{"compound": "Si0.95Mg0.05OxNy glass (N/(N+O) = 0.95)", "method": "DFT (r2SCAN)", "remark": "a learned potential made the glass", "static k value": 8.334}